Simulation summary

According to r²SCAN, ZnAu6Ca5 (space group Immm) has a convex hull distance ΔE_hull of 84 meV per atom, an atomisation energy per atom of 3.41 eV per atom, a N(E_F) of 0.52 per eV per atom, an unenhanced Sommerfeld coefficient γ of 14.6 mJ/(mol K²), a ρ_calc of 9.04 g/cm³ and a formation energy per atom including spin-orbit coupling of -0.711 eV per atom.